When HgZnSe2 [Pmn21] is calculated with r2SCAN with spin–orbit coupling (remark: The undoped crystal's own electrons and holes change the coefficient by 10 μV/K or more up to 10¹⁸ per cm³ at 600 K and up to 10¹⁹ at 900 K, and the second set's often at heavier doping and lower temperature too. Those values, of which some even have their sign reversed, hang on the gap, and on giving electrons and holes the same relaxation time. r2SCAN usually makes a gap too narrow. HSE06 gives these bands a gap of 0.81 eV), the undoped Seebeck coefficient (c, 300 K) is -524 μV/K, the undoped Seebeck coefficient (c, 600 K) is -273 μV/K and the undoped Seebeck coefficient (c, 900 K) is -194 μV/K. We ran HSE06 with spin–orbit coupling on orthorhombic SrAg2GeSe4 [#23] and found that its undoped Seebeck coefficient (600 K) is -60 μV/K and its undoped Seebeck coefficient (900 K) is -31 μV/K. When monoclinic Ge3Se2S [#12] is calculated with HSE06 with spin–orbit coupling, the undoped Seebeck coefficient (best conducting, 300 K) is 196 μV/K, the undoped Seebeck coefficient (best conducting, 600 K) is 112 μV/K, the undoped Seebeck coefficient (best conducting, 900 K) is 82 μV/K, the undoped Seebeck coefficient (second, 300 K) is 193 μV/K, the undoped Seebeck coefficient (second, 600 K) is 111 μV/K and the undoped Seebeck coefficient (second, 900 K) is 76 μV/K. We ran HSE06 with spin–orbit coupling on rhombohedral InSbTe3 [#160] and found that its undoped Seebeck coefficient (300 K) is -89 μV/K, its undoped Seebeck coefficient (600 K) is -94 μV/K and its undoped Seebeck coefficient (900 K) is -84 μV/K. We ran r2SCAN with spin–orbit coupling on monoclinic Pb6S5 [#12] (remark: The undoped crystal's own electrons and holes change the coefficient by 10 μV/K or more up to 10²⁰ per cm³ at 300 K, up to 10²⁰ at 600 K and up to 10²¹ at 900 K, and the second set's often at heavier doping and lower temperature too. Those values, of which some even have their sign reversed, hang on the overlap, and on giving electrons and holes the same relaxation time. r2SCAN can close a real gap. HSE06 gives these bands no gap) and found that its undoped Seebeck coefficient (third, 300 K) is -84 μV/K, its undoped Seebeck coefficient (third, 600 K) is -119 μV/K and its undoped Seebeck coefficient (third, 900 K) is -120 μV/K. When monoclinic Cu2HgSiTe2Se2 [#5] is calculated with HSE06 with spin–orbit coupling, the undoped Seebeck coefficient (best conducting, 600 K) is -136 μV/K, the undoped Seebeck coefficient (best conducting, 900 K) is -196 μV/K, the undoped Seebeck coefficient (second, 600 K) is -426 μV/K, the undoped Seebeck coefficient (second, 900 K) is -311 μV/K, the undoped Seebeck coefficient (third, 600 K) is -541 μV/K and the undoped Seebeck coefficient (third, 900 K) is -289 μV/K. We ran r2SCAN with spin–orbit coupling on Bi2Ge3Te6 [R-3m] (remark: The undoped crystal's own electrons and holes change the coefficient by 10 μV/K or more up to 10¹⁸ per cm³ at 300 K, up to 10²⁰ at 600 K and up to 10²⁰ at 900 K, and the second set's often at heavier doping and lower temperature too. Those values hang on the gap, and on giving electrons and holes the same relaxation time. r2SCAN usually makes a gap too narrow. HSE06 gives these bands a gap of 0.19 eV) and found that its undoped Seebeck coefficient (a, 300 K) is 120 μV/K and its undoped Seebeck coefficient (a, 600 K) is 91 μV/K. When monoclinic BiSbTe3 [#11] is calculated with HSE06 with spin–orbit coupling, the undoped Seebeck coefficient (300 K) is -118 μV/K, the undoped Seebeck coefficient (600 K) is -59 μV/K and the undoped Seebeck coefficient (900 K) is -38 μV/K. When tetragonal copper(I) vanadate [#121] is calculated with HSE06 with spin–orbit coupling, the undoped Seebeck coefficient (900 K) is -585 μV/K. We ran r2SCAN with spin–orbit coupling on PbZrS3 [Pnma] and found that its undoped Seebeck coefficient (900 K) is -217 μV/K. We ran HSE06 with spin–orbit coupling on tetragonal Cu2InAlTe4 [#121] and found that its undoped Seebeck coefficient (a, 600 K) is -404 μV/K, its undoped Seebeck coefficient (a, 900 K) is -285 μV/K, its undoped Seebeck coefficient (c, 600 K) is -203 μV/K and its undoped Seebeck coefficient (c, 900 K) is -96 μV/K. When Ba5P4 [Cmce] is calculated with r2SCAN with spin–orbit coupling (remark: The undoped crystal's own electrons and holes change the coefficient by 10 μV/K or more up to 10¹⁸ per cm³ at 900 K, and the second set's often at heavier doping and lower temperature too. Those values hang on the gap, and on giving electrons and holes the same relaxation time. r2SCAN usually makes a gap too narrow. HSE06 gives these bands a gap of 1.52 eV), the undoped Seebeck coefficient (a, 600 K) is 57 μV/K, the undoped Seebeck coefficient (a, 900 K) is 102 μV/K, the undoped Seebeck coefficient (b, 600 K) is 305 μV/K, the undoped Seebeck coefficient (b, 900 K) is 203 μV/K, the undoped Seebeck coefficient (c, 600 K) is 636 μV/K and the undoped Seebeck coefficient (c, 900 K) is 385 μV/K. When orthorhombic Sr2PtO3 [#71] is calculated with r2SCAN with spin–orbit coupling (remark: The undoped crystal's own electrons and holes change the coefficient by 10 μV/K or more up to 10¹⁹ per cm³ at 600 K and up to 10²⁰ at 900 K, and the second set's often at heavier doping and lower temperature too. Those values, of which some even have their sign reversed, hang on the gap, and on giving electrons and holes the same relaxation time. r2SCAN usually makes a gap too narrow. HSE06 gives these bands a gap of 1.98 eV), the undoped Seebeck coefficient (a, 600 K) is -353 μV/K, the undoped Seebeck coefficient (a, 900 K) is -315 μV/K, the undoped Seebeck coefficient (b, 600 K) is -346 μV/K, the undoped Seebeck coefficient (b, 900 K) is -252 μV/K, the undoped Seebeck coefficient (c, 600 K) is -198 μV/K and the undoped Seebeck coefficient (c, 900 K) is -32 μV/K. We ran r2SCAN with spin–orbit coupling on monoclinic Cu2CdGeTe2S2 [#5] (remark: The undoped crystal's own electrons and holes change the coefficient by 10 μV/K or more up to 10¹⁸ per cm³ at 600 K and up to 10¹⁹ at 900 K, and the second set's often at heavier doping and lower temperature too. Those values, of which some even have their sign reversed, hang on the gap, and on giving electrons and holes the same relaxation time. r2SCAN usually makes a gap too narrow. HSE06 gives these bands a gap of 0.97 eV) and found that its undoped Seebeck coefficient (300 K) is -396 μV/K, its undoped Seebeck coefficient (600 K) is -220 μV/K and its undoped Seebeck coefficient (900 K) is -151 μV/K. We ran r2SCAN with spin–orbit coupling on tetragonal ordered In0.5Ga0.5S [#140] (remark: The undoped crystal's own electrons and holes change the coefficient by 10 μV/K or more up to 10²⁰ per cm³ at 300 K, up to 10²⁰ at 600 K and up to 10²⁰ at 900 K, and the second set's often at heavier doping and lower temperature too. Those values, of which some even have their sign reversed, hang on the overlap, and on giving electrons and holes the same relaxation time. r2SCAN can close a real gap. HSE06 gives these bands no gap) and found that its undoped Seebeck coefficient (a, 300 K) is 73 μV/K, its undoped Seebeck coefficient (a, 600 K) is 93 μV/K, its undoped Seebeck coefficient (a, 900 K) is 97 μV/K, its undoped Seebeck coefficient (c, 300 K) is -35 μV/K, its undoped Seebeck coefficient (c, 600 K) is -40 μV/K and its undoped Seebeck coefficient (c, 900 K) is -43 μV/K. When monoclinic K2Ag4S3 [#12] is calculated with r2SCAN with spin–orbit coupling (remark: The undoped crystal's own electrons and holes change the coefficient by 10 μV/K or more up to 10¹⁹ per cm³ at 600 K and up to 10¹⁹ at 900 K, and the second set's often at heavier doping and lower temperature too. Those values hang on the gap, and on giving electrons and holes the same relaxation time. r2SCAN usually makes a gap too narrow. HSE06 gives these bands a gap of 0.88 eV), the undoped Seebeck coefficient (300 K) is -60 μV/K and the undoped Seebeck coefficient (600 K) is -16 μV/K. We ran r2SCAN with spin–orbit coupling on tetragonal NH4AgMoS4 [#82] (remark: The undoped crystal's own electrons and holes change the coefficient by 10 μV/K or more up to 10¹⁸ per cm³ at 900 K, and the second set's often at heavier doping and lower temperature too. Those values hang on the gap, and on giving electrons and holes the same relaxation time. r2SCAN usually makes a gap too narrow. HSE06 gives these bands a gap of 2.02 eV) and found that its undoped Seebeck coefficient (a, 900 K) is -480 μV/K and its undoped Seebeck coefficient (c, 900 K) is 610 μV/K. We ran HSE06 with spin–orbit coupling on monoclinic Ba4Bi3SbO12 [#12] and found that its undoped Seebeck coefficient (900 K) is -17 μV/K. We ran r2SCAN with spin–orbit coupling on monoclinic BiScO4 [#13] and found that its undoped Seebeck coefficient (900 K) is -746 μV/K. We ran r2SCAN with spin–orbit coupling on orthorhombic SrCa2Te3 [#71] and found that its undoped Seebeck coefficient (900 K) is -240 μV/K. We ran HSE06 with spin–orbit coupling on orthorhombic Ba2ZnBiSb [#36] and found that its undoped Seebeck coefficient (300 K) is -144 μV/K, its undoped Seebeck coefficient (600 K) is -74 μV/K and its undoped Seebeck coefficient (900 K) is -41 μV/K. We ran HSE06 with spin–orbit coupling on orthorhombic Sr3AlSb3 [#64] and found that its undoped Seebeck coefficient (600 K) is -52 μV/K and its undoped Seebeck coefficient (900 K) is -37 μV/K. We ran HSE06 with spin–orbit coupling on rhombohedral CdAlBiTe [#160] and found that its undoped Seebeck coefficient (300 K) is -87 μV/K, its undoped Seebeck coefficient (600 K) is -70 μV/K and its undoped Seebeck coefficient (900 K) is -68 μV/K. When trigonal CaBe2P2 [#164] is calculated with r2SCAN with spin–orbit coupling (remark: The undoped crystal's own electrons and holes change the coefficient by 10 μV/K or more up to 10¹⁸ per cm³ at 900 K, and the second set's often at heavier doping and lower temperature too. Those values hang on the gap, and on giving electrons and holes the same relaxation time. r2SCAN usually makes a gap too narrow. HSE06 gives these bands a gap of 1.36 eV), the undoped Seebeck coefficient (600 K) is -7 μV/K and the undoped Seebeck coefficient (900 K) is -25 μV/K.